Computed values

We ran rVV10 on SnVPt$_2$Se$_8$ (P2/m, no. 10) and found that its cell volume (12 atoms) is 277.6 Å³.

We ran PET-OMat-S+D3(BJ) (machine-learned potential) on In$_4$GaP$_5$ (Cm, no. 8) and found that its cell volume is 487.7 Å³ and its number of formula units Z is 2.

We ran PBE on ZrWN$_2$ (P$\bar{6}$m2, no. 187) and found that its cell volume (Z = 1) is 51.67 Å³.

We ran HISS on AgCuAsO$_4$ (I$\bar{4}$, no. 82) (remark: doubtful: it relaxed to a cell whose proportions differ from the given one's by over 8%) and found that its cell volume is 200.8 Å³, its number of atoms in the cell is 14 and its volume per atom is 14.34 Å³.

We ran LDA on In$_2$GaP$_3$ (I$\bar{4}$m2, no. 119) and found that its cell volume is 276.1 Å³ and its number of formula units Z is 2.

We ran rVV10 on SnWS2Se2 (C2/m) and found that its cell volume is 287.6 Å³ and its number of atoms in the cell is 12.

When Nb$_5$Cr (Cmmm, no. 65) is calculated with PBEsol, the cell volume is 197.6 Å³, the number of formula units Z is 2 and the volume per atom is 16.46 Å³.

We ran r2SCAN on ZnTaN$_2$ (Pmmn, no. 59) and found that its cell volume (8 atoms) is 117.4 Å³.

When Ce$_4$NiSb$_4$ (P$\bar{4}$3m, no. 215) is calculated with r2SCAN, the cell volume is 273.5 Å³ and the number of atoms in the cell is 9.

When In$_2$Al$_3$PAs$_4$ (Cm, no. 8) is calculated with PBE, the cell volume is 503.5 Å³ and the number of formula units Z is 2.

We ran r2SCAN+rVV10 on BAlAsBi (P3m1) and found that its cell volume (4 atoms) is 87.74 Å³.

When Sr$_2$YRuO$_6$ (P1, no. 1) is calculated with r2SCAN, the cell volume (Z = 2) is 275.8 Å³.

When ordered Hf$_{0.5}$Ti$_{0.5}$As$_{0.5}$P$_{0.5}$ (P$\bar{3}$m1, no. 164) is calculated with PBEsol, the cell volume (8 atoms) is 136.2 Å³.

When Bi2MnRuO8 (Cmmm) is calculated with r2SCAN+U, the cell volume (Z = 2) is 299.5 Å³ and the volume per atom is 12.48 Å³.

When Ge$_3$N$_4$ (I$\bar{4}$3d, no. 220) is calculated with PET-OMat-S (machine-learned potential), the cell volume (Z = 4) is 326.1 Å³.

When Ti2PtNiSn2 (R3m) is calculated with PBE, the cell volume (hexagonal axes) is 339.6 Å³ and the number of atoms in the cell is 18.

We ran r2SCAN on CaScC (R3m, no. 160) and found that its cell volume (hexagonal axes, Z = 3) is 200.3 Å³ and its volume per atom is 22.26 Å³.

We ran r2SCAN+rVV10 on CdAlBiTe (R3m, no. 160) and found that its cell volume (hexagonal axes) is 396.5 Å³ and its number of formula units Z is 3.

We ran HISS on Ta (Im-3m) and found that its cell volume is 36.25 Å³ and its number of atoms in the cell is 2.

When Ba$_2$Pb$_3$SnS$_6$ (C2, no. 5) is calculated with WC, the cell volume is 667.3 Å³, the number of atoms in the cell is 24 and the volume per atom is 27.80 Å³.

We ran HSE06 on Sr4TeSeH4 (P2/m) and found that its cell volume (Z = 1) is 215.3 Å³.

When Cr$_3$C$_2$ (Fddd, no. 70) is calculated with r2SCAN, the cell volume is 784.0 Å³ and the number of atoms in the cell is 80.

We ran PBEsol on Ba$_6$Ni$_5$O$_{15}$ (R32, no. 155) and found that its cell volume (hexagonal axes) is 1059 Å³ and its number of formula units Z is 3.

We ran LDA on 2H-CuInO2 (P63/mmc) and found that its cell volume (Z = 2) is 106.3 Å³.

When alpha-Li$_3$Sb is calculated with LDA, the cell volume (Z = 2) is 146.5 Å³ and the volume per atom is 18.32 Å³.

We ran PET-OMat-S (machine-learned potential) on Ba$_2$SbTaO$_6$ (P4/mmm, no. 123) and found that its cell volume (Z = 1) is 155.7 Å³.

When Ta$_2$BC (R$\bar{3}$m, no. 166) is calculated with r2SCAN, the cell volume (hexagonal axes, Z = 3) is 138.8 Å³.

When Al$_6$AsP$_2$Sb$_3$ (Cm, no. 8) is calculated with r2SCAN, the cell volume (24 atoms) is 604.4 Å³.

When rhombohedral Bi2Se3 (R-3m) is calculated with PET-OMat-S+D3(BJ) (machine-learned potential), the cell volume (hexagonal axes) is 425.3 Å³ and the number of formula units Z is 3.

We ran PBEsol on CuCdHgAlS₄ (I4̄) and found that its cell volume (16 atoms) is 340.7 Å³ and its volume per atom is 21.29 Å³.

We ran r2SCAN on Gd$_5$Mg$_3$ (P4/mmm, no. 123) and found that its cell volume (8 atoms) is 239.3 Å³.

We ran r2SCAN+rVV10 on V$_4$NiPd$_2$ (Cmmm, no. 65) and found that its cell volume (Z = 2) is 187.5 Å³.